First-principles data

Oxygen-site nitrogen in X1-lutetium oxyorthosilicate (Wyckoff 4e, x = 0.29, y = 0.06, z = 0.3) was studied in r2SCAN with HSE06 band edges, where its unpaired electrons (charge +1) equals 2, its unpaired electrons (charge 0) equals 1 and its unpaired electrons (charge -1) equals 0.00.
An interstitial hydrogen atom in ordered CuAlTe$_{0.5}$S$_{1.5}$ (space group C2) was studied in r2SCAN with HSE06 band edges, where its unpaired electrons (charge +1) equals 0.00, its unpaired electrons (charge 0) equals 1 and its unpaired electrons (charge -1) equals 0.00.
Within r2SCAN with HSE06 band edges, a sulfur-on-arsenic antisite in AuAsOS (space group P2$_{1}$) (position 2a, x/a = 0.03, y/b = 0.75, z/c = 0.59) is found to have a unpaired electrons (charge +1) of 0.00, a unpaired electrons (charge 0) of 1 and a unpaired electrons (charge -1) of 0.00.
An oxygen-site vacancy in YB$_{3}$O$_{6}$ (yttrium metaborate) (space group Ibam) (16k position, fractional coordinates 0.15, 0.4, 0.15) was studied in r2SCAN with HSE06 band edges, where its unpaired electrons (charge +2) equals 0.00, its unpaired electrons (charge 0) equals 0.00, its unpaired electrons (charge -1) equals 1 and its unpaired electrons (charge -2) equals 0.00.
N on Sb's site in half-Heusler ScPtSb (space group F-43m) was studied in r2SCAN with HSE06 band edges (remark: further charges may be stable), where its unpaired electrons (charge -1) equals 1, its unpaired electrons (charge -2) equals 0.00, its unpaired electrons (charge -3) equals 1 and its unpaired electrons (charge -4) equals 0.00.
A platinum self-interstitial in bismuth platinate pyrochlore was studied in r2SCAN with HSE06 band edges, where its unpaired electrons (charge +2) equals 0.00, its unpaired electrons (charge +1) equals 1, its unpaired electrons (charge 0) equals 0.00 and its unpaired electrons (charge -3) equals 1.
Carbon-site aluminum in Sc$_{4}$C$_{3}$ (space group I$\bar{4}$3d) was studied in r2SCAN with HSE06 band edges, where its unpaired electrons (charge 0) equals 1 and its unpaired electrons (charge -1) equals 0.00.
Within r2SCAN+rVV10 with HSE06 band edges, Se vacancy in Re6Se7I4 (space group R3c) (site 18b at 0.07 0.37 0.17) is found to have a unpaired electrons (charge +1) of 1, a unpaired electrons (charge 0) of 0.00 and a unpaired electrons (charge -1) of 1.